PBEsol run on LaAgZn₂Al [Imm2] (remark: without LO-TO splitting) finished: highest Γ-point phonon frequency = 255 1/cm
r2SCAN run on In₃AlN₄ [Cm] (remark: without LO-TO splitting) finished: highest Γ-point phonon frequency = 645 1/cm